First-principles data

K₂Ge₂Se₅ (space group P2₁/m, no. 11) by r2SCAN+rVV10 → unit cell volume 1137 Å³, number of atoms in the cell 36
Hg₂SeTe (space group Fdd2, no. 43) by Stillinger-Weber (force field) → conventional cell volume 985.9 Å³, number of atoms in the cell 32
ZrMo₃C₂N₂ (space group C2/m, no. 12) by r²SCAN → cell volume 174.1 Å³, number of formula units Z 2, volume per atom 10.88 Å³
LiCrH₂O (space group Imm2, no. 44) by r²SCAN → unit cell volume (Z = 2) 93.40 Å³
GaAl4As5 (space group I-4) by r²SCAN → volume of the unit cell 457.2 Å³, number of formula units Z 2, volume per atom 22.86 Å³
MgSnGe₂As₄ (space group Cm, no. 8) by r²SCAN → unit cell volume (Z = 2) 403.0 Å³
Cs₂Rb₂AuBr₃ (space group Cmmm, no. 65) by r²SCAN → unit cell volume (16 atoms) 726.8 Å³
Li₃HF₂ (space group Immm, no. 71) by r²SCAN → unit cell volume (Z = 2) 96.17 Å³
HgSbSe₂ (space group R3̄m, no. 166) by GGA-PBE → volume of the conventional unit cell (hexagonal axes) 318.7 Å³, number of atoms in the cell 12, volume per atom 26.55 Å³
HfZrTi₂Si₈ (space group C222, no. 21) by GGA-PBEsol → conventional cell volume 360.1 Å³, number of atoms in the cell 24
L12 trititanium aluminide by MEAM (force field) → volume of the unit cell 67.95 Å³, number of formula units Z 1
Zr₃TaNi₂ (space group Fmm2, no. 42) by HSEsol → unit cell volume 406.6 Å³, number of formula units Z 4, volume per atom 16.94 Å³
triclinic silver dimolybdate by r2SCANh → unit-cell volume 293.0 Å³, number of atoms in the cell 22
Ti₂Nb₂Pt₅ (space group I4mm, no. 107) by r²SCAN → unit-cell volume 282.2 Å³, number of formula units Z 2
RuSiO4 (space group C2/m) by r²SCAN → unit cell volume (24 atoms) 219.1 Å³
antiperovskite Ca₃NBi (space group Pm3̄m, no. 221) by GGA-PBE → unit-cell volume (5 atoms) 118.9 Å³
ReMnB (space group Pnma, no. 62) by GGA-PBE → volume of the conventional unit cell 123.5 Å³, number of formula units Z 4
Ga3BAs4 (space group P-43m) by GFN1-xTB (tight binding) → unit cell volume (Z = 1) 168.0 Å³
TaPd₆Al (space group P4/mmm, no. 123) by AM05 → unit cell volume 116.3 Å³, number of formula units Z 1
MgV₄S₈ (space group R3̄m, no. 166) by r²SCAN → unit cell volume (hexagonal axes) 720.7 Å³, number of atoms in the cell 39
PbRu₂O₆ (space group P3̄1m, no. 162) by SevenNet-l3i5 (machine-learned potential) → unit-cell volume 125.6 Å³, number of atoms in the cell 9
FrAg(NO₃)₂ (space group C2/m, no. 12) by r²SCAN → unit cell volume 648.0 Å³, number of atoms in the cell 40
BaVSe3 (space group P21/m) by r2SCAN+rVV10 → volume of the unit cell (10 atoms) 272.6 Å³
HfSi2N4 (space group R-3m) by r²SCAN → volume of the conventional unit cell (hexagonal axes) 234.6 Å³, number of formula units Z 3